Co₂PdAl₄ [Imm2, no. 44] / PBEsol / unit cell volume (Z = 2) 184.0 Å³
δ-AuSn [P6₃/mmc, no. 194] / WC / unit cell volume 90.45 Å³ / number of atoms in the cell 4 / volume per atom 22.61 Å³
V2Au [C2/m] / r²SCAN+SOC / unit cell volume (12 atoms) 174.5 Å³
Ni₉GeSb₂ [P4/mmm, no. 123] / r²SCAN / unit cell volume (12 atoms) 144.7 Å³ / volume per atom 12.06 Å³